[HSEsol] rock-salt sodium fluoride [Fm-3m, no. 225]: unit cell volume (8 atoms) = 96.24 Å³, volume per atom = 12.03 Å³
[DFT-r2SCAN] CsAgPbF6 [P312]: volume of the conventional unit cell (9 atoms) = 202.8 Å³, volume per atom = 22.53 Å³
[DFT-r2SCAN] Ca2O6TaTl [R3, no. 146]: cell volume V (hexagonal axes) = 402.9 Å³, number of atoms in the cell = 30
[r2SCAN+U] CrFLiO4P [P-1, no. 2]: unit-cell volume = 168.8 Å³, number of atoms in the cell = 16, volume per atom = 10.55 Å³
[DFT-PBEsol] AlBe2CuTe4 [I-42m, no. 121]: unit cell volume (Z = 2) = 391.8 Å³
[DFT-HSE06] AgAl3Cu2In [Amm2, no. 38]: cell volume V (Z = 4) = 456.7 Å³
[DFT-r2SCAN] Sc2RhSn6 [Cmmm]: volume of the conventional unit cell (18 atoms) = 413.1 Å³
[HSE06+D3] InGaSeS [P63mc]: cell volume = 196.0 Å³, number of formula units Z = 2, volume per atom = 24.50 Å³